Computed values

Ca3SrO4 (Cmmm)
functional: PBEsol
remark: doubtful: two programs disagree under PBEsol
energy of formation: -2.98 eV/atom

C$_{12}$H$_{17}$NO$_2$S$_4$ (P-1)
functional: r2SCAN+rVV10
energy of formation: -0.13 eV/atom

Pt$_5$Rh$_2$ (C2/m)
functional: r2SCAN
energy of formation: -0.02 eV/atom

Ca4TiN4 (P-1)
functional: HSE06
energy of formation: -1.17 eV/atom

ErPd3Si2 (erbium palladium silicide) (Imma, orthorhombic)
functional: r2SCAN
energy of formation: -0.82 eV/atom

IrLi$_2$MgO$_4$ (P2/m)
functional: r2SCAN
energy of formation: -1.87 eV/atom

NpO$_5$S, sheet
functional: PBEsol
energy of formation: -2.02 eV/atom

Al$_2$MgS$_2$Se$_2$ (C2)
functional: PBEsol
energy of formation: -1.05 eV/atom

CGe$_3$NbSi$_3$ (Amm2)
functional: PBEsol
energy of formation: 0.20 eV/atom

GaLaPt$_2$Ti (I-4m2)
functional: HSE06
energy of formation: -1.06 eV/atom

PuRb$_3$Sc$_2$Se$_6$ (C2/m)
functional: r2SCAN+rVV10
energy of formation: -1.84 eV/atom

AgNaS (F-43m)
functional: PBEsol
energy of formation: -0.54 eV/atom

F$_6$Hg$_2$Mg (P4$_2$/mnm)
functional: r2SCAN
energy of formation: -2.30 eV/atom

Co$_2$IrSn (P3m1)
functional: r2SCAN
energy of formation: -0.10 eV/atom

CdLi$_2$SiTe$_4$ (I-4)
functional: r2SCAN+rVV10
energy of formation: -0.61 eV/atom

SrTeO4 (I41/a)
functional: r2SCAN
energy of formation: -1.91 eV/atom

LaPTe (P2$_1$/m)
functional: r2SCAN+rVV10
energy of formation: -1.41 eV/atom

Se$_6$Sn$_2$Ti (P-31m)
functional: LDA
remark: doubtful: it includes the strain energy of another functional's geometry
energy of formation: -0.51 eV/atom

β-O$_8$P$_2$Zn$_3$ (P2$_1$/c)
functional: r2SCAN
energy of formation: -2.12 eV/atom
expt.: O8P2Zn3 (phase not stated): formation enthalpy = -2892 kJ/mol (298 K)

AuH$_4$K$_3$ (Pmmn)
functional: r2SCAN
energy of formation: -0.27 eV/atom

Ge$_2$WZr$_2$ (P4/mbm)
functional: r2SCAN
energy of formation: -0.65 eV/atom

Mg2Si (P-62m)
functional: rSCAN
remark: doubtful: it includes the strain energy of another functional's geometry
energy of formation: -0.13 eV/atom
expt.: Mg2Si (cubic, Fm-3m): formation enthalpy = -63.59 kJ/mol, or -0.2197 eV/atom

Ag$_3$Se$_4$Si (I-42m)
functional: r2SCAN+rVV10
energy of formation: -0.23 eV/atom

AuCaSi$_3$ (I4mm)
functional: r2SCAN+SOC
energy of formation: -0.35 eV/atom